Calculated properties

magnesium carbodiimide (space group P6_3/mmc, hexagonal) by PBEsol => wavenumber of the lowest-lying optical phonon at the Brillouin zone centre (negative if imaginary) 31.52 cm⁻¹, mean κ_lat (T = 300 K) 21.66 W/mK, lattice thermal conductivity κ⊥ (normal to c) at 300 K 21.39 W/mK, c-axis κ_lat at 300 K 22.21 W/mK, orientation-averaged phonon thermal conductivity at 300 K for isotopically pure material 22.26 W/mK
Fe2WV3 (space group P4/mmm, tetragonal) by r2SCAN => absorption cross section per unit volume of a small sphere in water from 400 to 700 nm 10 μm²/μm³, absorption cross section per unit volume of a small sphere in water from 700 to 1350 nm 4.4 μm²/μm³
trichloromethane (space group Pnma, orthorhombic) by r²SCAN+rVV10 => ΔE_hull 60 meV per atom, cohesive energy 3.15 eV per atom, mass density 2.05 g/cm3
Ti2PtBa4O10 (space group Cmce, orthorhombic), Nb at the Ti position by r²SCAN with HSE06 band edges => 0–0 transition energy for hole capture starting from charge state -1 2.24 eV
La3CAs (space group Pm-3m, cubic), at the lattice parameters of La3CSb by MS1 => DOS near EF (about ±0.2 eV) 0.718 states/eV per atom
ZnAuTi (space group P4mm, tetragonal) by PBEsol => ρ0λ averaged over transport directions 8.483 10⁻¹⁶ Ω m², basal-plane ρλ 7.125 10⁻¹⁶ Ω m², ρλ figure of merit for c-axis transport 13.71 10⁻¹⁶ Ω m²
C7H2N4O4 (space group P2_1/c, monoclinic) by r²SCAN+rVV10 => E_f 0.12 eV per atom
CaSnTeO6 (space group P-31c), (10-12) surface, ending in 2 O over O by r2SCAN => calculated electronic band gap of the surface 1.95 eV
hafnium zirconate (space group I-4m2, tetragonal) by PET-OMat-S (machine-learned potential) => mean κ_lat (T = 300 K) 13.69 W/mK, lattice thermal conductivity κ⊥ (normal to c) at 300 K 16.83 W/mK, c-axis κ_lat at 300 K 7.412 W/mK, orientation-averaged phonon thermal conductivity at 300 K for isotopically pure material 13.78 W/mK
Cr-jarosite KCr3S2O14H6 by r²SCAN+U => average QTAIM atomic volume of K 17.4 Å^3, average QTAIM atomic volume of Cr 7.7 Å^3, average QTAIM atomic volume of H 2.0 Å^3, average QTAIM atomic volume of S 3.5 Å^3, average QTAIM atomic volume of O 14.4 Å^3
UCa2Li3Se6 (space group C2/m, monoclinic) by r2SCAN => U spin moment magnitude (with SOC) 1.22 Bohr magnetons
SrMg2MnN4 (space group Pmn21), (010) surface, ending in Mg2N2 over N by r2SCAN => local moment on the manganese atoms nearest the surface 0.62 Bohr magnetons